Simulation summary

Formula  Space group  Theory  Remark  Result
Li₂CoF₄  Imma, #74  r²SCAN+U  -  unit cell volume (Z = 4) 290.1 Å³
IrPt7  Fm-3m  r2SCAN  -  conventional cell volume 484.9 Å³; number of formula units Z 4; volume per atom 15.15 Å³
V₃H₄  Fd3̄m, #227  r2SCAN  -  unit-cell volume 426.7 Å³; number of formula units Z 8
MnCo₇  P6̄m2, #187  PBEsol  doubtful  cell volume V 82.49 Å³; number of formula units Z 1
Ti₂MoPt  P4/mmm, #123  r²SCAN+SOC  -  cell volume (4 atoms) 62.29 Å³
Sr₃SiO₅  P4/ncc, #130  r2SCAN  -  cell volume 522.0 Å³; number of formula units Z 4
Ag₂TaNbO₆  R3, #146  SevenNet-l3i5 (machine-learned potential)  -  volume of the conventional unit cell (hexagonal axes, 30 atoms) 380.2 Å³
PbGeSi  P1̄, #2  MACE-MPA-0 (machine-learned potential)  -  unit cell volume 164.5 Å³; number of atoms in the cell 6; volume per atom 27.41 Å³
Y₂Sc₄Sn₃O₂  I4/mmm, #139  r2SCAN  -  volume of the unit cell 464.5 Å³; number of atoms in the cell 22
La₃Y₃Zn₃AlSn₂  Imm2, #44  PBEsol  -  cell volume (Z = 2) 604.4 Å³; volume per atom 25.18 Å³
YAu₂  I4/mmm, #139  BEEF-vdW  -  volume of the conventional unit cell 131.0 Å³; number of atoms in the cell 6
LuGe  Cmcm, #63  PBE  -  unit cell volume 170.8 Å³; number of formula units Z 4
TaSn₃Se₈  P2/m, #10  rVV10  -  conventional cell volume (12 atoms) 318.2 Å³
Hf₂TaVC₄  I4/mmm, #139  r2SCAN  -  unit cell volume 180.9 Å³; number of atoms in the cell 16; volume per atom 11.31 Å³
TaNiP  P6̄m2, #187  LDA  -  unit cell volume 38.18 Å³; number of atoms in the cell 3
Pb₂MgZnSe₄  Pm, #6  r2SCAN  -  unit cell volume 247.4 Å³; number of formula units Z 1
K2PtF6  Fm-3m  vdW-DF2  -  volume of the unit cell 596.0 Å³; number of formula units Z 4
LaBO3  R-3c  r2SCAN  -  volume of the conventional unit cell (hexagonal axes, 30 atoms) 420.3 Å³
Mn₂Pd₅Ge  Pbam, #55  r2SCAN  -  conventional cell volume (Z = 2) 237.0 Å³
CSi₅  C2/m, #12  PBEsol  -  volume of the conventional unit cell (24 atoms) 394.3 Å³
inverse spinel Mg₂SnO₄  Imma, #74  PET-OMAD-S (machine-learned potential)  -  volume of the unit cell 325.5 Å³; number of formula units Z 4; volume per atom 11.62 Å³
HfMoO₄  I4₁/amd, #141  r²SCAN+U  -  volume of the conventional unit cell 250.3 Å³; number of formula units Z 4; volume per atom 10.43 Å³
Rb4ZrTiBi4  I222  mBEEF  -  unit cell volume 895.2 Å³; number of formula units Z 2; volume per atom 44.76 Å³
Zr₂CuGe₄  Cmcm, #63  r2SCAN  -  unit cell volume 482.2 Å³; number of atoms in the cell 28
CdTe  C2, #5  r2SCAN  -  unit cell volume 377.2 Å³; number of atoms in the cell 12
GeSi8C  R3m  PBEsol  -  cell volume V (hexagonal axes) 548.6 Å³; number of atoms in the cell 30
Lu₄SO₅  C2, #5  r2SCAN  -  unit cell volume 303.3 Å³; number of formula units Z 2
ZrSiO₄  Pmmm, #47  PBEsol  -  cell volume V (12 atoms) 126.5 Å³; volume per atom 10.54 Å³
Rb₂MnS₂  Ibam, #72  SevenNet-l3i5 (machine-learned potential)  -  volume of the unit cell 608.5 Å³; number of atoms in the cell 20; volume per atom 30.42 Å³
cubic perovskite CsCdF₃  -  LDA  -  volume of the unit cell (5 atoms) 84.60 Å³; volume per atom 16.92 Å³
BiAuF₆  Fm3̄m, #225  r2SCAN  -  cell volume 649.5 Å³; number of formula units Z 4
Cs₂RbIrO₆  Fm3̄m, #225  r2SCAN  -  unit-cell volume (Z = 4) 771.2 Å³; volume per atom 19.28 Å³